First-principles data

[DFT-PBEsol] Ba₂ZrGeO₆ (Fm3̄m) (remark: without LO-TO splitting): top optical phonon = 748 cm-1
[DFT-r2SCAN] MgIr₄Ga₃ (R3̄m): bulk modulus = 227 GPa
[DFT-r2SCAN] MnV₂Se₂S₂ (C2/m), at T = 300 K: lattice thermal conductivity (a) = 3.0 W/(m K), lattice thermal conductivity (b) = 5.0 W/(m K), lattice thermal conductivity (c) = 4.1 W/(m K)
[DFT-r2SCAN] WRh₅ (Amm2): mean Bader basin volume (W) = 13.1 Å³, mean Bader basin volume (Rh) = 14.2 Å³
[DFT-r2SCAN] AlSiCN (P3m1): vibrational free energy (50 K) = 105 meV/atom, vibrational free energy (100 K) = 105 meV/atom, vibrational free energy (200 K) = 102 meV/atom, vibrational free energy (298 K) = 95 meV/atom, vibrational free energy (600 K) = 46 meV/atom, vibrational free energy (1000 K) = -69 meV/atom
[DFT-r2SCAN] W₂Fe₃Pt₄ (C2/m): states at the Fermi level = 0.38 per eV per atom
[r2SCAN+rVV10] Fr₂Ag₂TiS₄ (P4₂/mcm): energy above hull = 0.0 meV/atom, density = 5.51 g/cm³, formation energy with spin-orbit coupling = -1.166 eV/atom
[DFT-r2SCAN] Mg₄In₅Al (P4/mmm): reflectance (450 nm) = 86 %, reflectance (550 nm) = 88 %, reflectance (633 nm) = 87 %, reflectance (650 nm) = 86 %
[DFT-r2SCAN] CsFe₂As₂ (I4/mmm): field gradient Vzz (Cs) = -8.97 ×10²¹ V/m², field gradient's asymmetry (Cs) = 0.20, quadrupole coupling size (Cs) = 0.744 MHz, highest NQR line (Cs) = 0.159 MHz, field gradient Vzz (Fe) = 6.17 ×10²¹ V/m², field gradient's asymmetry (Fe) = 0.12
[DFT-r2SCAN] ScHfAg (C2/m): plasma frequency = 2.60 eV, rms Fermi velocity = 2.69 ×10⁵ m/s, resistivity times mean free path = 21.6 ×10⁻¹⁶ Ω m², lowest plasma frequency = 2.28 eV, highest plasma frequency = 2.78 eV, resistivity times mean free path along best axis = 19.0 ×10⁻¹⁶ Ω m²
[DFT-r2SCAN] MnCo₂ (Cmcm): net moment = 2.35 μB/atom
[r2SCAN+rVV10] La₅PTe₅ (C2/m): states at Fermi level with spin-orbit coupling = 0.40 per eV per atom